Calculated properties

With PET-OMat-S+D3(BJ) (machine-learned potential), we obtain for PbZrO₃ (space group Cmcm) a volume of the unit cell of 567.2 Å³ and a number of formula units Z of 8.
With r2SCAN meta-GGA, we obtain for Ta₂O₅ (space group Cm) a cell volume V (Z = 6) of 539.8 Å³.
With r2SCAN+U, we obtain for Sr₂TaMoO₆ (space group Fm3̄m) a unit cell volume of 531.6 Å³, a number of formula units Z of 4 and a volume per atom of 13.29 Å³.
With OFR2, we obtain for SrSi₂ (space group P3̄m1) a cell volume of 69.22 Å³, a number of atoms in the cell of 3 and a volume per atom of 23.07 Å³.